DFT results

With r2SCAN+rVV10, we obtain for the TiSi(210) (Pnma)/Ta2Se3(10-1) (P2_1/m) interface a W_sep of 0.79 J/m2, a shortest interfacial contact distance of 2.42 Å and a work function difference (TiSi minus Ta2Se3) of -0.08 eV.

With r2SCAN+rVV10, we obtain for the InGaO3(0001) (P6_3/mmc)/Ag2MoO4(111) (Fd-3m) interface a W_sep of 1.27 J/m2, a shortest interfacial contact distance of 1.88 Å and an interface dipole barrier of -0.44 eV.

Calculations on the AlInN2(100) (Pmc2_1) [wurtzite (11-20)]/ZnSb(100) (Pbca) interface with r2SCAN+rVV10 yield a W_sep of 1.49 J/m2, a shortest interfacial contact distance of 1.96 Å and an interface dipole barrier of -1.14 eV.

With r2SCAN+rVV10, we obtain for P4/mmm TiAl(110) on R-3m NaErS2(10-14) (remark: this method failed a lab check: work of separation) a W_sep of 1.53 J/m2.